## CrFe2 in Fmmm
PET-OMat-S (machine-learned potential) results
remark: not the ground state
volume of the conventional unit cell (Z = 4): 136.6 Å³

## rhombohedral GaAlN2 in No. 166
DFT-PBEsol results
volume of the unit cell (hexagonal axes): 106.2 Å³
number of formula units Z: 3

## triclinic VSiF7 in No. 2
r2SCAN+U+rVV10 results
conventional cell volume (18 atoms): 252.5 Å³

## cubic VZn3 in No. 225
DFT-r2SCAN results
unit cell volume (Z = 4): 225.9 Å³

## monoclinic Mg5HgSTe5 in No. 8
MACE-MPA-0 (machine-learned potential) results
unit cell volume (24 atoms): 791.4 Å³

## monoclinic BaGaAl in No. 5
DFT-r2SCAN results
unit cell volume: 353.0 Å³
number of atoms in the cell: 12

## Mo3NbS8 in P-6m2
GFN1-xTB (tight binding) results
remark: doubtful: it relaxed to a cell whose proportions differ from the given one's by over 8%
cell volume: 208.7 Å³
number of formula units Z: 1

## L12 titanium trialuminide
DFT-r2SCAN results
volume of the unit cell: 61.82 Å³
number of atoms in the cell: 4

## monoclinic Mg8Ni2Pt in No. 12
DFT-r2SCAN results
cell volume V (Z = 2): 390.1 Å³

## trigonal PbSiC2 in No. 156
DFT-PBEsol results
volume of the conventional unit cell: 168.1 Å³
number of atoms in the cell: 12
volume per atom: 14.01 Å³

## rhombohedral CsSc(CO3)2 in No. 166
DFT-r2SCAN results
cell volume (hexagonal axes, Z = 3): 437.1 Å³

## monoclinic BaSr2IrO6 in No. 12
DFT-r2SCAN results
unit cell volume (Z = 2): 318.0 Å³

## tetragonal Na3ZnH5 in No. 140
DFT-r2SCAN results
volume of the conventional unit cell: 441.4 Å³
number of formula units Z: 4
volume per atom: 12.26 Å³

## cubic Hf6In2N in No. 225
PET-OMat-S (machine-learned potential) results
unit-cell volume: 707.5 Å³
number of formula units Z: 4

## CaZn2In in Pmma
DFT-r2SCAN results
unit cell volume: 166.8 Å³
number of atoms in the cell: 8

## orthorhombic AgCuAs2S2 in No. 31
r2SCAN+D4 results
unit cell volume (Z = 2): 250.7 Å³

## orthorhombic Al2PAs in No. 31
DFT-PBEsol results
volume of the conventional unit cell: 173.2 Å³
number of formula units Z: 2

## Sc3AuO6 in P-1
DFT-r2SCAN results
unit cell volume (10 atoms): 114.6 Å³

## rhombohedral MnFeRhSb2(PO4)6 in No. 146
r2SCAN+U results
unit cell volume (hexagonal axes, Z = 3): 1318 Å³

## rhombohedral Mg4Pt2PdIn in No. 166
PET-OMat-S (machine-learned potential) results
volume of the conventional unit cell (hexagonal axes): 415.5 Å³
number of formula units Z: 3
volume per atom: 17.31 Å³

## tetragonal TiNb2CoCu6 in No. 99
DFT-PBEsol results
volume of the unit cell: 129.8 Å³
number of atoms in the cell: 10

## tetragonal HfPdAu2 in No. 139
DFT-r2SCAN results
volume of the unit cell (8 atoms): 137.7 Å³

## AlB2-type manganese diboride
DFT-PBE results
unit-cell volume (Z = 1): 22.95 Å³

## vulcanite (CuTe) in Pmmn
PBE+D3(BJ) results
cell volume (Z = 2): 85.17 Å³
volume per atom: 21.29 Å³